Calculated properties

Q: What does r2SCAN give for Ti5WRe4 [R-3m, rhombohedral]?
A: The cell volume (hexagonal axes) is 453.6 Å³ and the number of formula units Z is 3.

Q: What does r2SCAN give for Sr6V5ReO18 [P4/mmm, tetragonal]?
A: The unit cell volume (30 atoms) is 345.9 Å³.

Task: estimate the MACE-MPA-0 (machine-learned potential) result for andalusite-type Al2GeO5.
Answer: cell volume V (32 atoms) 375.4 Å³

Task: estimate the r²SCAN+rVV10 result for Ac2CCl2 [R-3m].
Answer: volume of the conventional unit cell (hexagonal axes, Z = 3) 432.6 Å³